DFT results

fenaksite (KNaFeSi$_4$O$_{10}$) was studied in r2SCAN+U, where its cell volume equals 468.2 Å³ and its number of formula units Z equals 2. Within r2SCAN, ZnGaAlO$_4$ (space group Imma, orthorhombic) is found to have a unit cell volume (Z = 4) of 276.9 Å³ and a volume per atom of 9.890 Å³.